Simulation summary

- monoclinic CoNi3B4 (space group Cm): MACE-MPA-0 (machine-learned potential) conventional cell volume (16 atoms) 126.4 Å³
- rhombohedral zinc cyanamide (ZnCN2) (space group R-3m): r2SCAN conventional cell volume (hexagonal axes) 127.5 Å³, number of atoms in the cell 12, volume per atom 10.63 Å³
- monoclinic potassium molybdate (K2MoO4) (space group C2/m): r2SCAN conventional cell volume (28 atoms) 506.5 Å³
- MgSbSeSI (space group C2/m): r2SCAN+SOC conventional cell volume (20 atoms) 537.9 Å³